First-principles data

Q: What does SevenNet-l3i5+D3(BJ) (machine-learned potential) give for Bi2O3 (R3m)?
A: The unit cell volume (hexagonal axes) is 294.8 Å³ and the number of atoms in the cell is 15.

Task: estimate the r2SCAN result for geikielite (TiMgO3).
Answer: cell volume (hexagonal axes) 306.0 Å³ and number of formula units Z 6

Task: estimate the r2SCAN result for Y2Si5 (Pmmn).
Answer: cell volume (Z = 2) 273.7 Å³

Task: estimate the PET-MAD-S 1.6+D3(BJ) (machine-learned potential) result for Ge2SiN4 (P2_1/m).
Answer: unit cell volume (14 atoms) 161.5 Å³

Q: What does r2SCAN give for Ga3KRb (I4/mmm)?
A: The unit cell volume is 569.6 Å³ and the number of atoms in the cell is 20.

Task: estimate the PET-OMAD-S (machine-learned potential) result for ZnTe (I4/m).
Answer: cell volume V (Z = 8) 536.3 Å³

Task: estimate the r2SCAN+rVV10 result for Cs5PS4Cl2 (Amm2).
Answer: unit cell volume 906.0 Å³ and number of formula units Z 2

Task: estimate the r2SCAN result for ZrPdCuZn (F-43m).
Answer: unit cell volume 249.8 Å³ and number of atoms in the cell 16

Q: What does r2SCAN give for Al8SiO14 (Pmc2_1)?
A: The unit cell volume is 519.3 Å³, the number of formula units Z is 2 and the volume per atom is 11.29 Å³.

Q: What does HSE06 give for Ga6P3SbAs2 (Cm)?
A: The cell volume is 540.7 Å³ and the number of atoms in the cell is 24.

Q: What does r2SCAN+SOC give for AlTlF4 (P4/mmm)?
A: The volume of the unit cell is 83.84 Å³ and the number of formula units Z is 1.

Task: estimate the r2SCAN0 result for beta-MoAg2O4.
Answer: unit cell volume (56 atoms) 804.2 Å³

Task: estimate the MACE-MPA-0 (machine-learned potential) result for Al6Pt5 (Immm).
Answer: unit-cell volume 336.5 Å³, number of formula units Z 2 and volume per atom 15.29 Å³

Task: estimate the LDA result for MoNiF6 (R-3) (remark: doubtful: it relaxed to a cell whose proportions differ from the given one's by over 8%).
Answer: conventional cell volume (hexagonal axes, Z = 3) 264.5 Å³

Task: estimate the r2SCAN+SOC result for PdCaSb (P6_3/mmc).
Answer: unit cell volume 147.0 Å³ and number of formula units Z 2

Task: estimate the PBEsol result for GaCsF4 (P4/mmm).
Answer: volume of the conventional unit cell (Z = 1) 99.05 Å³